DFT results

compound, symmetry, case, theory, result
Cr₂CP₂, C2/m, on the lattice of V2CP2, HSE06+D3(BJ), lowest optical phonon at the zone centre (negative if imaginary) 153.5 cm⁻¹
V₄RhS₈, P-1, -, HSE, theoretical least direct gap 1.02 eV
Li7N2I, R3m, -, r²SCAN, hole mass (in the ab plane) 29 m_e; hole mass (along c) 38 m_e
GaBa₆Sb₂, P-62m, -, r²SCAN+rVV10, site moments (Ga) -0.11 μB
CuBiAg₂F₈, P-1, -, r²SCAN+U, states at the Fermi level 0.37 per eV per atom
chalcopyrite lithium indium telluride, -, -, r²SCAN+rVV10, distance to the next valence band 0.01 eV
CuBa₂O₃, Immm, -1% uniaxial strain along [001], HSE, "density of states within about 0.2 eV of the Fermi level 0.088 states/eV per atom; energy relative to the unstrained cell 0.606 meV/atom; uniaxial stress, positive in tension -1.219 GPa"
TaV2N3, P63mc, -, r²SCAN, theoretical band gap 0.00 eV
Mn2NiGe, F-43m, -, r²SCAN, states at the Fermi level 0.52 per eV per atom
PtPdRhW, P4mm, -, r²SCAN, plasma frequency 6.83 eV; rms Fermi velocity 6.10 ×10⁵ m/s; resistivity times mean free path 6.65 ×10⁻¹⁶ Ω m²; lowest plasma frequency 4.31 eV; highest plasma frequency 7.79 eV; resistivity times mean free path along best axis 5.19 ×10⁻¹⁶ Ω m²
Ni₅Ti₃P₄, Pm, -, r²SCAN, absorption of a small sphere in water (400 to 700 nm) 13 μm²/μm³; absorption of a small sphere in water (700 to 1350 nm) 5.1 μm²/μm³
Hg₅Ra, P6/mmm, -, r²SCAN, colour CIELAB (L*) 74; colour CIELAB (a*) 5; colour CIELAB (b*) -5; colour CIELAB (C*) 7